First-principles data

crystal & space group & functional & bulk modulus [GPa] \\
\hline
La4B6O15 & C2/c & r2SCAN & 158 \\